Computed values

| formula | symmetry | theory | result |
|---|---|---|---|
| AgGaTe3Zn | Cm | r²SCAN | volume of the conventional unit cell 360.3 Å³; number of formula units Z 2 |
| Zn16PdHf15O48 | R3 | HSE06 | cell volume (hexagonal axes) 2765 Å³; number of atoms in the cell 240 |
| Ba2BiO6Pb | C2/m | PBEsol | cell volume 329.2 Å³; number of formula units Z 2 |
| AgAuHg2 | Pmm2 | PET-OMAD-S (machine-learned potential) | cell volume V (Z = 1) 74.74 Å³; volume per atom 18.69 Å³ |